Calculated properties

According to r2SCAN + SOC, electrons in the conduction band of barium aluminum phosphide (Ba₃Al₂P₄) in C2/c, #15 has a highest power factor over relaxation time (with a coefficient of at least 100 microvolt per K, 300 K) of 8.8 ×10¹⁰ W/(m K² s). At the HSE06 + SOC level, electrons in the conduction band of alpha-Be₃N₂ shows a highest power factor over relaxation time (with a coefficient of at least 100 microvolt per K, 600 K) of 17 ×10¹⁰ W/(m K² s). According to r2SCAN + SOC, holes in HoBi in Fm-3m (remark: The undoped crystal's own electrons and holes change the coefficient by 10 μV/K or more up to 10²¹ per cm³ at 300 K, up to 10²¹ at 600 K and up to 10²¹ at 900 K, and the second set's often at heavier doping and lower temperature too. Those values, of which some even have their sign reversed, hang on the overlap, and on giving electrons and holes the same relaxation time. r2SCAN can close a real gap. In the DFT code and without spin-orbit coupling, HSE06 gives these bands no gap) has a highest power factor over relaxation time (900 K) of 0.0078 ×10¹⁰ W/(m K² s). According to HSE06 + SOC, electrons in the conduction band of barium yttrium copper selenide (BaYCuSe₃) in Cmcm, #63 has a highest power factor over relaxation time (300 K) of 3.4 ×10¹⁰ W/(m K² s), a highest power factor over relaxation time (600 K) of 9.6 ×10¹⁰ W/(m K² s) and a highest power factor over relaxation time (900 K) of 17 ×10¹⁰ W/(m K² s). According to r2SCAN + SOC, hole carriers in strontium molybdenum nitride (Sr₃Mo₂N₆) in Imm2, #44 (remark: The undoped crystal's own electrons and holes change the coefficient by 10 μV/K or more up to 10¹⁸ per cm³ at 900 K, and the second set's often at heavier doping and lower temperature too. Those values hang on the gap, and on giving electrons and holes the same relaxation time. r2SCAN usually makes a gap too narrow. HSE06 gives these bands a gap of 2.00 eV) has a highest power factor over relaxation time (300 K) of 12 ×10¹⁰ W/(m K² s), a highest power factor over relaxation time (600 K) of 22 ×10¹⁰ W/(m K² s) and a highest power factor over relaxation time (900 K) of 31 ×10¹⁰ W/(m K² s). At the HSE06 + SOC level, hole carriers in Ca₅As₃O₁₂F in P-1, #2 (remark: The holes are so heavy that they may hop rather than move in bands, which the calculation assumes) shows a highest power factor over relaxation time (300 K) of 3.1 ×10¹⁰ W/(m K² s), a highest power factor over relaxation time (600 K) of 4.2 ×10¹⁰ W/(m K² s) and a highest power factor over relaxation time (900 K) of 4.1 ×10¹⁰ W/(m K² s). At the HSE06 + SOC level, electrons in the conduction band of mercury beryllium selenide (HgBeSe₂) in I-42d, #122 shows a highest power factor over relaxation time (with a coefficient of at least 100 microvolt per K, 900 K) of 7.7 ×10¹⁰ W/(m K² s). At the r2SCAN + SOC level, electrons in the conduction band of yttrium silver copper oxide (Y₂AgCuO₄) in P-6m2, #187 shows a highest power factor over relaxation time (300 K) of 3.7 ×10¹⁰ W/(m K² s), a highest power factor over relaxation time (600 K) of 7.2 ×10¹⁰ W/(m K² s) and a highest power factor over relaxation time (900 K) of 10 ×10¹⁰ W/(m K² s). According to HSE06 + SOC, electrons in the conduction band of stephanite (Ag₅SbS₄) has a highest power factor over relaxation time (900 K) of 23 ×10¹⁰ W/(m K² s). At the HSE06 + SOC level, hole carriers in potassium yttrium vanadium oxide (K₃YV₂O₈) in P-3m1, #164 shows a highest power factor over relaxation time (300 K) of 25 ×10¹⁰ W/(m K² s), a highest power factor over relaxation time (600 K) of 32 ×10¹⁰ W/(m K² s) and a highest power factor over relaxation time (900 K) of 33 ×10¹⁰ W/(m K² s). According to r2SCAN + SOC, holes in Na2ZnGe in Cmcm (remark: The undoped crystal's own electrons and holes change the coefficient by 10 μV/K or more up to 10²⁰ per cm³ at 300 K, up to 10²⁰ at 600 K and up to 10²⁰ at 900 K, and the second set's often at heavier doping and lower temperature too. Those values, of which some even have their sign reversed, hang on the overlap, and on giving electrons and holes the same relaxation time. r2SCAN can close a real gap. HSE06 gives these bands no gap) has a highest power factor over relaxation time (300 K) of 2.2 ×10¹⁰ W/(m K² s), a highest power factor over relaxation time (600 K) of 11 ×10¹⁰ W/(m K² s) and a highest power factor over relaxation time (900 K) of 25 ×10¹⁰ W/(m K² s). According to r2SCAN + SOC, holes in TeS in P1 (remark: The undoped crystal's own electrons and holes change the coefficient by 10 μV/K or more up to 10¹⁸ per cm³ at 900 K, and the second set's often at heavier doping and lower temperature too. Those values hang on the gap, and on giving electrons and holes the same relaxation time. r2SCAN usually makes a gap too narrow. HSE06 gives these bands a gap of 1.33 eV) has a highest power factor over relaxation time (300 K) of 21 ×10¹⁰ W/(m K² s), a highest power factor over relaxation time (600 K) of 49 ×10¹⁰ W/(m K² s) and a highest power factor over relaxation time (900 K) of 70 ×10¹⁰ W/(m K² s).